Calculated properties

compound, space group, theory, largest harvesting figure [GPa]
Tl₃PbCl₅, P4₁, r2SCAN+rVV10 and r2SCAN, 0.26
BaAu₂GeS₄, I222, r2SCAN+rVV10 and r2SCAN, 0.35